According to r2SCAN+rVV10 with HSE06 band edges, rhombohedral RbTbSe2 (10-14) with a tetragonal Cu2HgSiTe4 (110) overlayer (remark: 4f levels left out) has a valence band offset Ev(film) − Ev(substrate) of 0.57 eV and a conduction band offset Ec(film) − Ec(substrate) of -1.28 eV.

At the DFT (r2SCAN) level, Ag3Co (space group I4/mmm) (remark: not the ground state; doubtful: differences from other cells or methods may come from unequal k-meshes, smearings or other settings) shows a softest optical mode frequency at q = 0 (negative if unstable) of 104.8 cm-1.